| Crystal | Symmetry | Theory | Remark | Result |
|---|---|---|---|---|
| TlInS2 | C2/c | HSE06 | - | energy above the convex hull of competing phases -34 meV atom⁻¹ |
| MgCN2 (magnesium carbodiimide) | I-42d, no. 122 | r2SCAN+rVV10 | - | energy above the convex hull of competing phases 113 meV atom⁻¹ |
| W2Ni3P | P6_3/mmc, no. 194 | r2SCAN | with spin-orbit coupling | energy above the convex hull of competing phases 60 meV atom⁻¹ |
| Sc7HfW11SbO48 | P1, no. 1 | r2SCAN | - | energy above the convex hull of competing phases 32 meV atom⁻¹ |
| Pr3SmPd2Sn2O14 | C2/m, no. 12 | r2SCAN | - | energy above the convex hull of competing phases 12 meV atom⁻¹ |
| Cu2SiS3 | Imm2, no. 44 | r2SCAN | - | energy above the convex hull of competing phases 17 meV atom⁻¹ |
| AgCuZnSnTe4 | I-4, no. 82 | r2SCAN+rVV10 | - | energy above the convex hull of competing phases 22 meV atom⁻¹ |
| CaLa3Mg5 | P4/nmm, no. 129 | r2SCAN | - | energy above the convex hull of competing phases 10 meV atom⁻¹; DOS(EF) 0.72 per eV per atom |
| K2NaAlO3 | C2/m, no. 12 | r2SCAN | - | energy above the convex hull of competing phases 32 meV atom⁻¹; energy of cohesion 4.31 eV/atom |
| ordered PbZr0.4Ti0.6O3 | Pmm2, no. 25 | r2SCAN | with spin-orbit coupling | energy above the convex hull of competing phases 34 meV atom⁻¹ |
| Mn2Ni2SiSb | I-42d, no. 122 | r2SCAN | - | energy above the convex hull of competing phases 134 meV atom⁻¹; DOS(EF) 0.38 per eV per atom |
| Ir6Pt2B8IBr2 | P-1, no. 2 | r2SCAN | - | energy above the convex hull of competing phases 43 meV atom⁻¹ |
| MgPtBi | F-43m, no. 216 | r2SCAN | with spin-orbit coupling | energy above the convex hull of competing phases 53 meV atom⁻¹ |
| Sr7Si21N32 | Pm, no. 6 | r2SCAN | - | energy above the convex hull of competing phases 23 meV atom⁻¹; energy of cohesion 5.74 eV/atom |
| Ta2NiB2 | Immm, no. 71 | r2SCAN | with spin-orbit coupling | energy above the convex hull of competing phases 32 meV atom⁻¹ |
| BaCa2LaMnFeNb2O12 | Cc | r2SCAN | - | energy above the convex hull of competing phases 45 meV atom⁻¹ |